Simulation summary

With DFT (r2SCAN), we obtain for Y6AsO12 (R-3, No. 148) a mass per unit volume of 5.34 g/cm^3.

Calculations on WMo2O6(110) (P42/mnm, No. 136) with r2SCAN+U yield an E_surf of 1.42 J m-2.

With DFT (r2SCAN), we obtain for Gd3YO6 (R-3, No. 148) (T/K = 600) a lattice contribution to the thermal conductivity of 4.9 W/(m·K), a κ_L (isotopically pure) of 4.9 W/(m·K), a κ_L at 100 nm grain size of 3.2 W/(m·K), a phononic thermal diffusivity of 1.9 mm²/s, a C_V per unit volume of 2.53 MJ/(m³ K) and a heat-capacity-weighted phonon–phonon linewidth in per cent of frequency of 3.8.

With DFT (r2SCAN), we obtain for KNaLaNbO5 (P4/nmm, No. 129) a principal EFG component V_zz at the Nb site of 9.68 ×10²¹ V/m², a Nb quadrupolar asymmetry parameter η_Q of 0.00, an unsigned quadrupole coupling constant (QCC) of Nb of 74.9 MHz and a highest Nb NQR frequency of 12.5 MHz.